Calculated properties

Within PET-OMAD-S (machine-learned potential), ScPd2In2 (P-3m1, no. 164) is found to have a unit cell volume (Z = 1) of 97.68 Å³.